Simulation summary

Rb₄SnS₄ [P4̄3n]
functional: r2SCAN+rVV10
occupied S 3p band center relative to the valence band maximum: -0.79 eV

Ag3Sc3HfTe8 [R-3m]
functional: r2SCAN+rVV10
occupied Te 5s band center relative to the valence band maximum: -11.30 eV
Te 5p electron count per atom (filled states): 4.7
occupied Te 5p band center relative to the valence band maximum: -2.87 eV